DFT results

With MS-B86bl, we obtain for BaSr3Au4Sb4 in C2/m a computed band gap of 0.00 eV.